DFT results

Formula & Space group & Case & Method & Remark & Result \\
\hline
TiHf$_2$Sr$_3$O$_9$ & No. 164 & electrons in the conduction band & HSE06 with spin–orbit coupling & - & S (300 K, doping 1e+18 cm⁻³) -563 μV/K; S (300 K, doping 1e+19 cm⁻³) -367 μV/K; S (300 K, doping 1e+20 cm⁻³) -188 μV/K; S (300 K, doping 1e+21 cm⁻³) -76 μV/K \\
K$_3$B$_6$O$_{10}$Cl & No. 160 & holes in the valence band & r²SCAN with spin–orbit coupling & The holes are so heavy that they may hop rather than move in bands, which the calculation assumes & S (300 K, doping 1e+18 cm⁻³) 785 μV/K; S (300 K, doping 1e+19 cm⁻³) 587 μV/K; S (300 K, doping 1e+20 cm⁻³) 388 μV/K; S (300 K, doping 1e+21 cm⁻³) 191 μV/K \\
CuMg14AlO16 & P4/mmm & electrons & r²SCAN with spin–orbit coupling & The undoped crystal's own electrons and holes change the coefficient by 10 μV/K or more up to 10¹⁸ per cm³ at 900 K, and the second set's often at heavier doping and lower temperature too. Those values hang on the gap, and on giving electrons and holes the same relaxation time. r2SCAN usually makes a gap too narrow. HSE06 gives these bands a gap of 2.36 eV & S (300 K, doping 1e+18 cm⁻³) -362 μV/K; S (300 K, doping 1e+19 cm⁻³) -176 μV/K; S (300 K, doping 1e+20 cm⁻³) -51 μV/K \\
C40 CrSi$_2$ & No. 180 & electrons in the conduction band & HSE06 with spin–orbit coupling & - & S (300 K, doping 1e+18 cm⁻³) -624 μV/K; S (300 K, doping 1e+19 cm⁻³) -426 μV/K; S (300 K, doping 1e+20 cm⁻³) -234 μV/K; S (300 K, doping 1e+21 cm⁻³) -84 μV/K \\
PrP & Fm-3m & holes & DFT-HSE06 & - & S (300 K, doping 1e+18 cm⁻³) -3 μV/K; S (300 K, doping 1e+19 cm⁻³) -2 μV/K; S (300 K, doping 1e+20 cm⁻³) 1 μV/K; S (300 K, doping 1e+21 cm⁻³) 20 μV/K \\
chalcopyrite Ga$_{0.5}$Al$_{0.5}$As & - & holes in the valence band & HSE06 with spin–orbit coupling & - & S (300 K, doping 1e+18 cm⁻³) 461 μV/K; S (300 K, doping 1e+19 cm⁻³) 268 μV/K; S (300 K, doping 1e+20 cm⁻³) 112 μV/K; S (300 K, doping 1e+21 cm⁻³) 44 μV/K \\
KPrS2 & R-3m & electrons & DFT-HSE06 & - & S (300 K, doping 1e+18 cm⁻³) -532 μV/K; S (300 K, doping 1e+19 cm⁻³) -336 μV/K; S (300 K, doping 1e+20 cm⁻³) -154 μV/K; S (300 K, doping 1e+21 cm⁻³) -42 μV/K \\
Sc$_2$Te$_3$ & No. 12 & holes in the valence band & HSE06 with spin–orbit coupling & - & S (300 K, doping 1e+18 cm⁻³) 343 μV/K; S (300 K, doping 1e+19 cm⁻³) 175 μV/K; S (300 K, doping 1e+20 cm⁻³) 54 μV/K \\
orthorhombic K2ZnGe2O6 & C222_1, #20 & valence-band holes & HSE06 with spin–orbit coupling & - & S (300 K, doping 1e+18 cm⁻³) 628 μV/K; S (300 K, doping 1e+19 cm⁻³) 430 μV/K; S (300 K, doping 1e+20 cm⁻³) 240 μV/K; S (300 K, doping 1e+21 cm⁻³) 85 μV/K \\
Si$_2$Se & No. 63 & electrons in the conduction band & HSE06 with spin–orbit coupling & - & S (300 K, doping 1e+18 cm⁻³) -454 μV/K; S (300 K, doping 1e+19 cm⁻³) -257 μV/K; S (300 K, doping 1e+20 cm⁻³) -77 μV/K \\
AuLaBaTe$_2$S & No. 63 & holes in the valence band & r²SCAN with spin–orbit coupling & The undoped crystal's own electrons and holes change the coefficient by 10 μV/K or more up to 10¹⁸ per cm³ at 900 K, and the second set's often at heavier doping and lower temperature too. Those values hang on the gap, and on giving electrons and holes the same relaxation time. r2SCAN usually makes a gap too narrow & S (300 K, doping 1e+18 cm⁻³) 417 μV/K; S (300 K, doping 1e+19 cm⁻³) 230 μV/K; S (300 K, doping 1e+20 cm⁻³) 102 μV/K; S (300 K, doping 1e+21 cm⁻³) 50 μV/K \\
AlInZnSe$_4$ & No. 82 & electrons in the conduction band & HSE06 with spin–orbit coupling & - & S (300 K, doping 1e+18 cm⁻³) -281 μV/K; S (300 K, doping 1e+19 cm⁻³) -113 μV/K; S (300 K, doping 1e+20 cm⁻³) -31 μV/K \\
Al4GeO8 & C2/m & holes & r²SCAN with spin–orbit coupling & The holes are so heavy that they may hop rather than move in bands, which the calculation assumes & S (300 K, doping 1e+18 cm⁻³) 714 μV/K; S (300 K, doping 1e+19 cm⁻³) 516 μV/K; S (300 K, doping 1e+20 cm⁻³) 317 μV/K; S (300 K, doping 1e+21 cm⁻³) 124 μV/K \\
BaGaBO$_3$F$_2$ & No. 176 & electrons in the conduction band & r²SCAN with spin–orbit coupling & - & S (300 K, doping 1e+18 cm⁻³) -403 μV/K; S (300 K, doping 1e+19 cm⁻³) -212 μV/K; S (300 K, doping 1e+20 cm⁻³) -66 μV/K \\
ZrSiSe & No. 129 & holes in the valence band & HSE06 with spin–orbit coupling & - & S (300 K, doping 1e+18 cm⁻³) 13 μV/K; S (300 K, doping 1e+20 cm⁻³) 38 μV/K; S (300 K, doping 1e+21 cm⁻³) 32 μV/K \\
TiP-type HfP & - & holes in the valence band & r²SCAN with spin–orbit coupling & The undoped crystal's own electrons and holes change the coefficient by 10 μV/K or more up to 10²¹ per cm³ at 300 K, up to 10²¹ at 600 K and up to 10²¹ at 900 K, and the second set's often at heavier doping and lower temperature too. Those values, of which some even have their sign reversed, hang on the overlap, and on giving electrons and holes the same relaxation time. r2SCAN can close a real gap & S (300 K, doping 1e+20 cm⁻³) -17 μV/K; S (300 K, doping 1e+21 cm⁻³) -12 μV/K \\